{"formula": "InHfTaO6", "sg": "P-31c", "xc": "DFT (r2SCAN)", "average QTAIM atomic volume of In [Å^3]": 12.0, "average QTAIM atomic volume of Hf [Å^3]": 9.9, "average QTAIM atomic volume of Ta [Å^3]": 9.0, "average QTAIM atomic volume of O [Å^3]": 13.3}
{"formula": "CaPaAsO2", "sg": "I4mm, tetragonal", "xc": "DFT (r2SCAN)", "Pa–O nearest-neighbor distance [Å]": 2.19, "Ca–O nearest-neighbor distance [Å]": 2.34, "Pa–As nearest-neighbor distance [Å]": 3.17}
{"formula": "Cd2La2CuAgP4", "sg": "Cm, monoclinic", "xc": "MACE-MPA-0 (machine-learned potential)", "remark": "without LO-TO splitting", "highest-frequency Γ mode without LO–TO splitting [cm^-1]": 289}
{"formula": "ordered Cd0.5Zn0.5O", "sg": "Cmmm, orthorhombic", "case": "neutral fluorine interstitial defect, 32-atom cell, from the pure elements", "xc": "DFT (PBEsol)", "E_f [eV]": -1.31}
{"formula": "La2Ir4AgGe3", "sg": "P-4m2, tetragonal", "xc": "DFT (r2SCAN)", "worst-axis ρ0λ [×10⁻¹⁶ Ω m²]": 34.4}
{"formula": "La2MgPd3Ge4", "sg": "P-4m2, tetragonal", "xc": "DFT (r2SCAN)", "Ge 4s PDOS per atom integrated over occupied states": 1.4, "occupied Ge 4s band centre relative to EF [eV]": -8.60, "Ge 4p PDOS per atom integrated over occupied states": 3.0, "occupied Ge 4p band centre relative to EF [eV]": -2.78}
{"formula": "TlInF6", "sg": "P-31c, trigonal", "xc": "DFT (r2SCAN)", "electron DOS effective mass [m_e]": 0.49, "NC (300 K) [cm⁻³]": 8.7e+18, "spacing of the two lowest CBs [eV]": 1.33, "effective hole mass [m_e]": 4.0, "mdh* [m_e]": 11, "effective density of states at the valence band edge at 300 K [cm⁻³]": 9.1e+20}
{"formula": "Ba3Sn2MoO9", "sg": "C2/m", "xc": "r2SCAN+U", "rms atomic displacement of barium per Cartesian direction at 298 K [Å]": 0.074, "rms atomic displacement of tin per Cartesian direction at 298 K [Å]": 0.050, "rms atomic displacement of molybdenum per Cartesian direction at 298 K [Å]": 0.051, "rms atomic displacement of oxygen per Cartesian direction at 298 K [Å]": 0.088}
{"formula": "FeNi3Ge4", "sg": "Pm, monoclinic", "xc": "DFT (PBEsol)", "ΔHf [eV atom⁻¹]": -0.32}
{"formula": "Sr3MgPtO6", "sg": "R-3c", "xc": "DFT (r2SCAN)", "theoretical smallest direct band-gap energy Eg,dir [eV]": 3.17, "theoretical electronic band gap Eg with SOC included [eV]": 3.09}
{"formula": "Sr2BeSb2", "sg": "I-42d, tetragonal", "xc": "hybrid DFT (HSE06)", "theoretical smallest direct band-gap energy Eg,dir [eV]": 1.18, "theoretical electronic band gap Eg with SOC included [eV]": 0.60}
{"formula": "BaBi2ZrO6", "sg": "R-3, rhombohedral", "case": "at 4.5 GPa", "xc": "DFT (LDA)", "average volume per atom [A^3/atom]": 15.8}
{"formula": "La6Rh2Sn", "sg": "C2/m", "xc": "DFT (r2SCAN)", "DOS at the Fermi level (SOC included) [per eV per atom]": 0.84}
{"formula": "La3Pd13B2", "sg": "P6/mmm, hexagonal", "xc": "DFT (r2SCAN)", "ε2^inter(0.5 eV)": 64, "ε2^inter(0.75 eV)": 53, "ε2^inter(1 eV)": 42, "ε2^inter(1.25 eV)": 27, "ε2^inter(1.5 eV)": 25, "ε2^inter(2 eV)": 19}
{"formula": "tenorite (CuO)", "case": "(101) face", "xc": "r2SCAN+U+rVV10", "specific surface energy [J/m2]": 1.58}
{"formula": "TaNbHg", "sg": "P4/nmm, tetragonal", "xc": "DFT (r2SCAN)", "shear elastic modulus [GPa]": 27, "Young's modulus [GPa]": 75}
{"formula": "MgNiRuGa", "sg": "Pmmm, orthorhombic", "xc": "DFT (r2SCAN)", "real part of the dielectric constant at a wavelength of 633 nm": -1.3, "imaginary part of the dielectric function at 633 nm": 19}
{"formula": "LaRh", "sg": "Cmcm, orthorhombic", "xc": "r2SCAN+D4", "cell parameter a [Å]": 3.957, "unit cell dimension b [Å]": 11.422, "c-axis lattice parameter [Å]": 4.126}
{"formula": "Mg2Si (110) (Fm-3m)/BN (110) (F-43m)", "xc": "r2SCAN+rVV10", "ideal work of separation [J/m2]": 0.796, "shortest distance across the interface [Å]": 2.14, "interface dipole barrier [eV]": -1.13}
{"formula": "ordered In1.5Al0.5Te3", "sg": "R3, rhombohedral", "xc": "hybrid DFT (HSE06)", "theoretical bandgap energy [eV]": 0.00}
{"formula": "CuHg2AlS4", "sg": "I-4", "xc": "r2SCAN+D3(BJ)-ATM", "ΔHf [eV atom⁻¹]": -0.65}
{"formula": "Si2CSn(100)", "sg": "Fmm2, orthorhombic", "case": "12.8 Å film", "xc": "hybrid DFT (HSE06)", "valence band maximum below the vacuum level [eV]": 5.11}
{"formula": "amorphous Zn75In25 oxide", "xc": "r2SCAN with HSE06's shift", "remark": "a learned potential made the glass", "real part of the refractive index at 633 nm": 2.148}
{"formula": "Tl2CeU2S6", "sg": "C2/m", "xc": "r2SCAN+rVV10", "N_3p(EF) of S in states/(eV·S atom)": 0.040}
{"formula": "Ra2AmIrO6", "sg": "Fm-3m, cubic", "xc": "DFT (r2SCAN)", "absorption cross section per unit volume of a small sphere in water from 400 to 700 nm [μm²/μm³]": 3.9, "absorption cross section per unit volume of a small sphere in water from 700 to 1350 nm [μm²/μm³]": 32}
{"formula": "VNbO4", "sg": "C2/c, monoclinic", "xc": "hybrid DFT (HSE06)", "average volume per atom [A^3/atom]": 10.1}
{"formula": "WO(P2O7)", "sg": "Pnma, orthorhombic", "case": "electrons as charge carriers", "xc": "r2SCAN + SOC", "Seebeck coefficient at 300 K and a carrier concentration of 1e+18 cm⁻³ [μV K⁻¹]": -711, "Seebeck coefficient at 300 K and a carrier concentration of 1e+19 cm⁻³ [μV K⁻¹]": -513, "Seebeck coefficient at 300 K and a carrier concentration of 1e+20 cm⁻³ [μV K⁻¹]": -316, "Seebeck coefficient at 300 K and a carrier concentration of 1e+21 cm⁻³ [μV K⁻¹]": -122}
{"formula": "YAu5", "sg": "F-43m, cubic", "xc": "DFT (r2SCAN)", "K0 [GPa]": 132}
{"formula": "MgZn2Mn3O8", "sg": "P1, triclinic", "xc": "r2SCAN+U", "ΔHf [eV atom⁻¹]": -1.99}
{"formula": "β-InSe", "case": "start: HSE06, carriers: holes", "xc": "G0W0@HSE06", "minimum directional hole effective mass (G₀W₀) [m_e]": 0.12, "G0W0 hole effective mass along the heaviest direction [m_e]": 1.44, "assured m*_DOS,h (G₀W₀) [m_e]": 0.60, "hole Fermi-surface complexity factor from one-shot GW": 2.6, "assured p-type complexity factor calculated with G0W0": 2.6}
{"formula": "K2GeF6", "sg": "P-3m1, trigonal", "case": "terbium dopant on a potassium site", "xc": "r2SCAN with HSE06 band edges", "unpaired electron count excluding 4f shells at charge +2": 0.00, "unpaired electron count excluding 4f shells at charge +1": 1, "unpaired electron count excluding 4f shells at charge 0": 0.00}
{"formula": "Tl6SBr4", "sg": "P4/mnc, tetragonal", "xc": "hybrid DFT (HSE06)", "theoretical smallest direct band-gap energy Eg,dir [eV]": 2.08, "theoretical electronic band gap Eg with SOC included [eV]": 1.86, "theoretical smallest same-k valence-to-conduction gap with SOC [eV]": 1.86}